r2SCAN predicts that ZnAlPS in R3m has a shear modulus of 44 GPa and a Young's modulus of 112 GPa.